Crystal & Symmetry & Method & Remark & Total magnetic moment [μB/formula unit] \\
\hline
Fe₃CuO₂F₆ & P2₁/c & PBE+U & - & 0.00 \\
FeNi2Te4 & C2/m & GGA-PBEsol & - & 0.37 \\
Pd₅Co₅Fe₂ & C2/m & HSE06 & doubtful: the cells may be in different spin or electronic states, so their differences needn't come from the stated change; another spin order may be lower & 18.56 \\
scheelite-type VScO₄ & - & r2SCAN+rVV10 & - & 0.00 \\